Computed values

At the DFT-HSE06 level, Mn on Si's site in amorphous Si3N4 (remark: this method failed its lab check in oxides; a learned potential made the glass) shows a standard deviation over sites of the +1/0 transition level above the valence band edge of 0.35 eV, a standard deviation over sites of the 0/-1 transition level above the valence band edge of 0.25 eV and a standard deviation over sites of the -1/-2 transition level above the valence band edge of 0.19 eV.